Calculated properties

Calculations on HfZrO4 (P-4m2, #115) with DFT-r2SCAN yield a frequency of the lowest Γ-point optical mode (negative values denote imaginary frequencies) of 81.19 cm⁻¹.